r²SCAN+U predicts that monoclinic NpMgEu2O6 [C2/m] has a minimum magnesium–oxygen bond distance d_min of 2.05 angstrom, a minimum neptunium–oxygen bond distance d_min of 2.08 angstrom and a minimum europium–oxygen bond distance d_min of 2.42 angstrom.
MACE-MPA-0 (machine-learned potential) gives HfTi2ZrN4 [P3m1] a lowest zone-center optical phonon frequency (negative if imaginary) of 109.2 cm^-1.
HSE06 hybrid DFT predicts that the Nb 3d5/2 core level of palmierite-type Nb2Ba3O8 [R-3m] has a core-level-to-VBM binding energy difference of 201.66 eV.
As measured, unstrained BN (hBN, P63/mmc) has an exciton binding energy of 149 meV (single crystal, optical absorption and cathodoluminescence). As measured, unstrained BN (hexagonal (graphite-like), P63/mmc) has a refractive index of 1.8 (300 K, infrared). G0W0+BSE predicts that h-BN [P63/mmc] (+0.75% uniaxial strain along [1-100]) has a binding energy Eb of the lowest-energy direct exciton of 0.841 eV, a first bright exciton energy EX of 5.739 eV and a n(589 nm) with excitonic effects of 2.115.
HISS gives rhombohedral Hg7Se4Te3 [R3m] (lattice fixed to that of Pb7Se4Te3) a calculated energy gap of 0.00 eV.
r2SCAN meta-GGA predicts that tetragonal Ga2Ca3O6 [I4/mmm] (uniaxially strained by +2% along [100]) has a calculated energy gap of 2.19 eV.
r2SCAN meta-GGA predicts that cubic Cd4Ag3F12 [Im-3] has a Curie temp. of 3.9 K, a magnetic ordering temperature in the mean-field approximation of 4.6 K, a Weiss temperature of 4.6 K and a spin-wave bandwidth of 9.6 meV.
r2SCAN meta-GGA predicts that tetragonal Au2Pd9Y [P4/mmm] (remark: metallic, and in good metals electrons carry most of the heat) has a bulk modulus divided by modulus of rigidity of 3.41, a P-wave velocity VP of 4.25 km/s, a shear wave velocity of 1.95 km/s, an average sound speed v_avg of 2.20 km/s, a ΘD of 259 K and a glass limit of κ_lat of 0.71 W/(m K).
r2SCAN meta-GGA predicts that rhombohedral RhLaCa3O6 [R-3c] has an atomic volume of 13.2 Å3/atom.
r²SCAN + spin-orbit coupling predicts that orthorhombic SnZnCu2Te2Se2 [Fmm2] (remark: The undoped crystal's own electrons and holes change the coefficient by 10 μV/K or more up to 10²⁰ per cm³ at 300 K, up to 10²⁰ at 600 K and up to 10²¹ at 900 K, and the second set's often at heavier doping and lower temperature too. Those values hang on the overlap, and on giving electrons and holes the same relaxation time. r2SCAN can close a real gap. HSE06 gives these bands a gap of 0.19 eV) has a σa/τ (undoped, 300 K) of 12 ×10¹⁸ per Ω m s, a σa/τ (undoped, 600 K) of 14 ×10¹⁸ per Ω m s, a σa/τ (undoped, 900 K) of 18 ×10¹⁸ per Ω m s, an undoped electrical conductivity over relaxation time along the b axis at 300 K of 6.6 ×10¹⁸ per Ω m s, an undoped electrical conductivity over relaxation time along the b axis at 600 K of 7.9 ×10¹⁸ per Ω m s and an undoped electrical conductivity over relaxation time along the b axis at 900 K of 10 ×10¹⁸ per Ω m s.
PET-OMAD-S (machine-learned potential) predicts that tetragonal AlPt2Hf2Sb [I-42d] (remark: without LO-TO splitting) has a highest optical phonon frequency at Γ of 313 cm^-1.
r2SCAN meta-GGA predicts that orthorhombic CuIr3Ti4 [Fmmm] has a single-crystal elastic constant C11 of 287 GPa, a single-crystal elastic constant C12 of 189 GPa, a single-crystal elastic constant C13 of 166 GPa, a single-crystal elastic constant C22 of 271 GPa, a single-crystal elastic constant C23 of 206 GPa and a single-crystal elastic constant C33 of 266 GPa.
r2SCAN meta-GGA gives orthorhombic Ag6BaO4 [Pnna] an effective mass of electrons of 1.20 mₑ.
r²SCAN+rVV10 predicts that hexagonal Al2Cu2Bi2S3Cl8 [P63/m] has a magnitude of e²qQ/h at the Al site of 5.13 MHz, a frequency of the uppermost Al NQR line of 1.54 MHz, a Vzz at the S nucleus of -6.56 ×10²¹ V/m², a sulfur electric field gradient (EFG) asymmetry parameter of 0.34, a magnitude of e²qQ/h at the S site of 11.0 MHz and a frequency of the uppermost S NQR line of 5.61 MHz.
r2SCAN meta-GGA gives cubic gadolinium stannate [Fd-3m] an electron DOS effective mass of 0.36 mₑ, a NC (300 K) of 5.4e+18 cm⁻³, a CB1–CB2 separation within the CBM spin channel of 0.93 eV, a hole effective mass of 2.0 mₑ, a density of states effective mass of holes of 4.7 mₑ and an effective density of states at the valence band edge at 300 K of 2.6e+20 cm⁻³.
r²SCAN+rVV10 with HSE06 band edges gives Sm on Cd's site in CdSc2Se4 [Fd-3m] (in the growth that favours it most) a ΔEf(q = +1) with the Fermi energy at the VBM of -0.06 eV and a ΔEf(q = 0) with the Fermi energy at the VBM of 1.28 eV.
r2SCAN meta-GGA gives orthorhombic Bi2PdMg2 [Ibam] a bulk resistivity times mean free path along the axis where the product is largest of 20.7 ×10⁻¹⁶ Ω m².
r²SCAN + spin-orbit coupling predicts that free carriers (electrons) in orthorhombic InBi3S6 [Cmc21] (remark: The undoped crystal's own electrons and holes change the coefficient by 10 μV/K or more up to 10¹⁸ per cm³ at 900 K, and the second set's often at heavier doping and lower temperature too. Those values hang on the gap, and on giving electrons and holes the same relaxation time. r2SCAN usually makes a gap too narrow. HSE06 gives these bands a gap of 1.46 eV) has a Seebeck coefficient (1e+18 cm⁻³ doping, 300 K) of -560 μV/K, a Seebeck coefficient (1e+19 cm⁻³ doping, 300 K) of -364 μV/K, a Seebeck coefficient (1e+20 cm⁻³ doping, 300 K) of -182 μV/K and a Seebeck coefficient (1e+21 cm⁻³ doping, 300 K) of -50 μV/K.
r2SCAN meta-GGA gives Cs3OsO5 [Cmcm] an electron effective mass along [100] of 3.5 mₑ, an electron effective mass along c of 3.6 mₑ and a me* along b of 4.2 mₑ.
r2SCAN meta-GGA gives BaSrSnS4 [P21/m] a directionally averaged hole effective mass (harmonic mean) of 0.687 mₑ.
r2SCAN meta-GGA gives hexagonal Zn3Mg6Sr2 [P-62m] a minimum magnesium–zinc bond distance d_min of 2.73 angstrom and a minimum strontium–zinc bond distance d_min of 3.48 angstrom.
HSE06 + spin-orbit coupling predicts that rutile platinum dioxide has an intrinsic a-axis thermopower at 600 K of -402 μV/K, an intrinsic a-axis thermopower at 900 K of -302 μV/K, a Seebeck coefficient along c at zero doping and T = 600 K of -341 μV/K and a Seebeck coefficient along c at zero doping and T = 900 K of -252 μV/K.
vdW-DF2 gives the (100) tetragonal In2ZnRh2 surface [P4/mbm] (13.0 Å slab) a DOS near EF (about ±0.2 eV) of 0.488 states/eV per atom.
r2SCAN meta-GGA predicts that tetragonal Ni4Nb2TaHfSi8 [I4mm] (AFM stacking of FM (101) layers) (remark: doubtful: it includes the strain energy of another functional's geometry) has a total energy relative to the FM-initialised calculation of 30.60 meV per Ni atom.
r2SCAN meta-GGA gives rhombohedral Mn3VZr2 [R-3m] (remark: metallic, and in good metals electrons carry most of the heat) a bulk modulus divided by modulus of rigidity of 1.31, a P-wave velocity VP of 5.16 km/s, a shear wave velocity of 3.17 km/s, an average sound speed v_avg of 3.50 km/s, a ΘD of 408 K and a glass limit of κ_lat of 0.98 W/(m K).
r²SCAN+rVV10 predicts that monoclinic C18H20N2O6S2 [C2] has an average atomic basin volume of carbon from Bader analysis of 7.6 Å³, an average atomic basin volume of hydrogen from Bader analysis of 5.4 Å³, an average atomic basin volume of oxygen from Bader analysis of 16.8 Å³, an average atomic basin volume of nitrogen from Bader analysis of 10.8 Å³ and an average atomic basin volume of sulfur from Bader analysis of 27.5 Å³.
r2SCAN meta-GGA predicts that orthorhombic MnCeSi2 [Cmcm] has a shear modulus G of 64.9 GPa, an E-modulus of 155 GPa, a Poisson ratio (ν) of 0.20, a ρ of 5.59 g/cm³, a modulus of hydrostatic compression of 84.6 GPa and a universal anisotropy index (5G_V/GR + KV/KR − 6) of 0.08.
r2SCAN meta-GGA predicts that tetragonal Al7PdSr2 [P-4m2] has a single-crystal elastic constant C11 of 103 GPa, a single-crystal elastic constant C12 of 33.4 GPa, a single-crystal elastic constant C13 of 49.2 GPa, a single-crystal elastic constant C33 of 113 GPa, a single-crystal elastic constant C44 of 30.3 GPa and a single-crystal elastic constant C66 of 34.3 GPa.
r²SCANh predicts that rhombohedral BiLuBa2O6 [R-3] has a high-frequency dielectric constant ε∞ of 4.26, a min ω_opt(Γ) of 24 cm^-1 and a highest zone-centre phonon wavenumber with the longitudinal-optical (LO) correction of 713 cm^-1.
GGA-PBEsol predicts that orthorhombic Mg2PbSe2Te [Immm] (uniaxially strained by +0.75% along [001]) has an effective mass of electrons of 0.30 mₑ.
r²SCAN+rVV10 gives trigonal Ta3RhY2O6F12 [P-3] a formation energy per atom of -3.41 eV atom⁻¹.
MACE-MPA-0+D3(BJ) (machine-learned potential) gives rhombohedral LaHI2 [R3m] a lowest zone-center optical phonon frequency (negative if imaginary) of 70.66 cm^-1.